Crystal & Space group & Method & Result \\
\hline
RbHgFe₂I₈ & P1 & r2SCAN+U+rVV10 & mean atoms-in-molecules (AIM) basin volume for Rb 29.0 Å3; mean atoms-in-molecules (AIM) basin volume for Hg 26.2 Å3; mean atoms-in-molecules (AIM) basin volume for Fe 15.1 Å3; mean atoms-in-molecules (AIM) basin volume for I 50.4 Å3 \\
KTi₂Br₇ & P2₁/m & r2SCAN+U+rVV10 & mean atoms-in-molecules (AIM) basin volume for K 24.8 Å3; mean atoms-in-molecules (AIM) basin volume for Ti 10.3 Å3; mean atoms-in-molecules (AIM) basin volume for Br 35.9 Å3 \\
Hf₃Te₂ & I4/mmm & r2SCAN+rVV10 & mean atoms-in-molecules (AIM) basin volume for Hf 18.9 Å3; mean atoms-in-molecules (AIM) basin volume for Te 33.5 Å3 \\
Zr₂Pt₃Ga₅ & Cmc2₁ & DFT-r2SCAN & mean atoms-in-molecules (AIM) basin volume for Zr 14.4 Å3; mean atoms-in-molecules (AIM) basin volume for Pt 23.3 Å3; mean atoms-in-molecules (AIM) basin volume for Ga 14.1 Å3 \\
Mg4Pd3In8 & P-4m2 & DFT-r2SCAN & mean atoms-in-molecules (AIM) basin volume for Mg 7.2 Å3; mean atoms-in-molecules (AIM) basin volume for Pd 25.6 Å3; mean atoms-in-molecules (AIM) basin volume for In 27.3 Å3 \\
C8H14CdO12 & P-1 & r2SCAN+rVV10 & mean atoms-in-molecules (AIM) basin volume for Cd 14.6 Å3; mean atoms-in-molecules (AIM) basin volume for H 2.9 Å3; mean atoms-in-molecules (AIM) basin volume for C 8.1 Å3; mean atoms-in-molecules (AIM) basin volume for O 16.3 Å3 \\
TiPt₄Zn₂Ga & P4/mmm & DFT-r2SCAN & mean atoms-in-molecules (AIM) basin volume for Ti 8.9 Å3; mean atoms-in-molecules (AIM) basin volume for Pt 19.2 Å3; mean atoms-in-molecules (AIM) basin volume for Zn 10.5 Å3; mean atoms-in-molecules (AIM) basin volume for Ga 10.7 Å3 \\
Y₄Co₃Ga₁₆ & P4/mmm & DFT-r2SCAN & mean atoms-in-molecules (AIM) basin volume for Y 15.0 Å3; mean atoms-in-molecules (AIM) basin volume for Co 14.3 Å3; mean atoms-in-molecules (AIM) basin volume for Ga 18.2 Å3 \\